DFT results

## VTeI in #11
r2SCAN+rVV10 shifted to the HSE06 gap results
calculated absorption onset relative to the band gap: 0.08 eV
photon energy at which the direct absorption coefficient reaches 10 μm⁻¹: 1.56 eV
coefficient of direct absorption for 589 nm light: 25 per μm
ideal solar cell efficiency for a 0.5 μm thick absorber with direct absorption only: 28.9 %

## CsBeAs in #12
r2SCAN+rVV10 shifted to the HSE06 gap results
calculated absorption onset relative to the band gap: 0.48 eV
photon energy at which the direct absorption coefficient reaches 10 μm⁻¹: 2.78 eV
coefficient of direct absorption for 589 nm light: 0.00 per μm
ideal solar cell efficiency for a 0.5 μm thick absorber with direct absorption only: 9.3 %

## AgPdRhO4 in #74
r2SCAN shifted to the HSE06 gap results
calculated absorption onset relative to the band gap: 0.05 eV
photon energy at which the direct absorption coefficient reaches 10 μm⁻¹: 1.51 eV
coefficient of direct absorption for 589 nm light: 29 per μm
ideal solar cell efficiency for a 0.5 μm thick absorber with direct absorption only: 31.0 %

## KYGeSe3 in P21/m
r2SCAN+rVV10 shifted to the HSE06 gap results
calculated absorption onset relative to the band gap: 0.15 eV
photon energy at which the direct absorption coefficient reaches 10 μm⁻¹: 2.22 eV
coefficient of direct absorption for 589 nm light: 3.3 per μm
ideal solar cell efficiency for a 0.5 μm thick absorber with direct absorption only: 26.1 %

## TlAc2US6 in R3
r2SCAN+rVV10 shifted to the HSE06 gap results
calculated absorption onset relative to the band gap: 0.15 eV
photon energy at which the direct absorption coefficient reaches 10 μm⁻¹: 2.25 eV
coefficient of direct absorption for 589 nm light: 6.3 per μm
ideal solar cell efficiency for a 0.5 μm thick absorber with direct absorption only: 21.3 %

## NaPb2AcSe4 in #139
r2SCAN shifted to the HSE06 gap with spin–orbit coupling results
calculated absorption onset relative to the band gap: 0.10 eV
photon energy at which the direct absorption coefficient reaches 10 μm⁻¹: 1.56 eV
coefficient of direct absorption for 589 nm light: 25 per μm
ideal solar cell efficiency for a 0.5 μm thick absorber with direct absorption only: 13.4 %

## TlSnVCl6 in #149
r2SCAN+U+rVV10 shifted to the HSE06 gap results
calculated absorption onset relative to the band gap: 0.02 eV
photon energy at which the direct absorption coefficient reaches 10 μm⁻¹: 1.83 eV
coefficient of direct absorption for 589 nm light: 12 per μm
ideal solar cell efficiency for a 0.5 μm thick absorber with direct absorption only: 23.4 %

## BiInS2 in #160
r2SCAN shifted to the HSE06 gap with spin–orbit coupling results
calculated absorption onset relative to the band gap: 0.01 eV
photon energy at which the direct absorption coefficient reaches 10 μm⁻¹: 1.33 eV
coefficient of direct absorption for 589 nm light: 46 per μm
ideal solar cell efficiency for a 0.5 μm thick absorber with direct absorption only: 6.1 %

## Li3CuZr2S6 in #12
r2SCAN shifted to the HSE06 gap results
calculated absorption onset relative to the band gap: 0.41 eV
photon energy at which the direct absorption coefficient reaches 10 μm⁻¹: 2.06 eV
coefficient of direct absorption for 589 nm light: 19 per μm
ideal solar cell efficiency for a 0.5 μm thick absorber with direct absorption only: 20.3 %

## K2FePu3O12 in #12
r2SCAN shifted to the HSE06 gap results
calculated absorption onset relative to the band gap: 0.01 eV
photon energy at which the direct absorption coefficient reaches 10 μm⁻¹: 2.27 eV
coefficient of direct absorption for 589 nm light: 3.2 per μm
ideal solar cell efficiency for a 0.5 μm thick absorber with direct absorption only: 21.0 %

## MgFeGeO4 in #74
r2SCAN+U shifted to the HSE06 gap results
calculated absorption onset relative to the band gap: 1.09 eV
photon energy at which the direct absorption coefficient reaches 10 μm⁻¹: 4.84 eV
coefficient of direct absorption for 589 nm light: 0.00 per μm
ideal solar cell efficiency for a 0.5 μm thick absorber with direct absorption only: 1.7 %

## CsZnAs in #187
r2SCAN+rVV10 shifted to the HSE06 gap results
calculated absorption onset relative to the band gap: 0.10 eV
photon energy at which the direct absorption coefficient reaches 10 μm⁻¹: 2.32 eV
coefficient of direct absorption for 589 nm light: 8.8 per μm
ideal solar cell efficiency for a 0.5 μm thick absorber with direct absorption only: 29.4 %